Ge4La3Zn4 [C2/m] by DFT-r2SCAN => unscreened plasma energy of free electrons 2.87 eV, least unscreened plasma energy over polarisations 2.24 eV, lowest plasmon 13.67 eV, sunlight absorbed by an opaque piece 48 %, daylight through a 10 nm film 22 %, width of hyperbolic range 0.00 eV
Hf10Sn7 [P-31m] by DFT-r2SCAN => unscreened plasma energy of free electrons 2.40 eV, least unscreened plasma energy over polarisations 1.83 eV, lowest plasmon 17.02 eV, sunlight absorbed by an opaque piece 48 %, daylight through a 10 nm film 28 %, width of hyperbolic range 0.00 eV